## Ni1.5Fe1.5Ge (Pm-3m), random alloy
r2SCAN meta-GGA results
average magnitude of the local Fe spin moment (atomic spheres): 2.74 μB
average magnitude of the local Ni spin moment (atomic spheres): 0.25 μB
average magnitude of the local Ge spin moment (atomic spheres): 0.07 μB

## Co1.5Ni0.5B (I4/mcm), random alloy
r2SCAN meta-GGA results
average magnitude of the local Co spin moment (atomic spheres): 1.42 μB
average magnitude of the local Ni spin moment (atomic spheres): 0.31 μB
average magnitude of the local B spin moment (atomic spheres): 0.06 μB

## Cd0.75Ti0.25S (P63mc), random alloy
r2SCAN+rVV10 results
average magnitude of the local Ti spin moment (atomic spheres): 1.39 μB

## GdₓY₁₋ₓTaO₄ (x = 0.25) (C2/c, monoclinic), chemically disordered alloy
r2SCAN meta-GGA results
average magnitude of the local Gd spin moment (atomic spheres): 6.87 μB

## Cu₂Cd₀.₅Mn₀.₅SnS₄ (I4̄2m, tetragonal), chemically disordered alloy
r2SCAN meta-GGA results
average magnitude of the local Mn spin moment (atomic spheres): 4.16 μB

## LaCu0.875Al0.125O3 (R-3c), random alloy
r2SCAN meta-GGA results
average magnitude of the local Cu spin moment (atomic spheres): 0.74 μB

## Mn0.25Fe0.75Sn2 (I4/mcm), random alloy
r2SCAN meta-GGA results
average magnitude of the local Fe spin moment (atomic spheres): 2.49 μB
average magnitude of the local Mn spin moment (atomic spheres): 3.31 μB

## Cd0.625V0.375S (P63mc), random alloy
r2SCAN+rVV10 results
average magnitude of the local V spin moment (atomic spheres): 2.28 μB

## PbₓCr₁₋ₓTe (x = 0.933) (Fm3̄m, cubic), chemically disordered alloy
r2SCAN+rVV10 results
average magnitude of the local Cr spin moment (atomic spheres): 3.80 μB

## MoₓNb₁₋ₓSe₂ (x = 0.75) (P6₃/mmc, hexagonal), chemically disordered alloy
r2SCAN+rVV10 results
average magnitude of the local Nb spin moment (atomic spheres): 0.05 μB

## Cr₁.₅Nb₁.₅B₄ (Immm, orthorhombic), chemically disordered alloy
r2SCAN meta-GGA results
average magnitude of the local Cr spin moment (atomic spheres): 1.76 μB